First-principles data

Crystal	Symmetry	Case	Method	Theoretical band gap [eV]
Pb2CSn	Ama2, #40	(001) in-plane biaxial strain of +1.5%, no out-of-plane cell relaxation	HSE06	0.00